Simulation summary

Compound & Symmetry & Theory & Calculated E$_{gap}$ [eV] \\
\hline
Sr$_7$Sc$_{16}$TeSe$_{32}$ & P$\bar{1}$ & HSEsol & 1.54 \\
HfZrRuIr & F$\bar{4}$3m & r²SCAN & 0.00 \\
Co2WSi2 & I4/mmm & GGA-PBEsol & 0.00 \\
α-yttrium sulfofluoride & - & GAM & 1.62 \\